Simulation summary

Crystal	Space group	Method	Result
hexagonal NH$_{4}$F	-	optB86b-vdW	cell volume V 123.0 Å³; number of atoms in the cell 12
CuO	P4$_{2}$/mmc	PBEsol	cell volume V 43.27 Å³; number of formula units Z 2; volume per atom 10.82 Å³
CaZnGe	P6$_{3}$/mmc	WC	cell volume V 126.7 Å³; number of atoms in the cell 6
SrFe$_{2}$F$_{6}$	P$\bar{3}$1m	PBEsol	cell volume V 128.1 Å³; number of atoms in the cell 9
MgBeZn$_{2}$Se$_{4}$	Fmm2	r²SCAN	cell volume V 703.9 Å³; number of atoms in the cell 32
Ca$_{3}$Pd	Pnma	r²SCAN	cell volume V 503.8 Å³; number of atoms in the cell 16
C$_{6}$H$_{10}$CuLi$_{2}$O$_{11}$	P$\bar{1}$	r2SCAN+rVV10	cell volume V 547.2 Å³; number of formula units Z 2; volume per atom 9.120 Å³
YAuZn4	P-6m2	r²SCAN	cell volume V 103.6 Å³; number of atoms in the cell 6
InAl$_{5}$AsSb$_{5}$	P3m1	PET-MAD-S 1.6 (machine-learned potential)	cell volume V 352.1 Å³; number of atoms in the cell 12
galena (PbS)	Fm$\bar{3}$m	PBEsol	cell volume V 205.4 Å³; number of formula units Z 4; volume per atom 25.68 Å³
Pb$_{4}$O$_{3}$I$_{2}$	Pbam	r2SCAN+rVV10	cell volume V 979.9 Å³; number of formula units Z 4; volume per atom 27.22 Å³
Sr$_{2}$CeO$_{4}$	Pnma	r²SCAN	cell volume V 451.4 Å³; number of formula units Z 4; volume per atom 16.12 Å³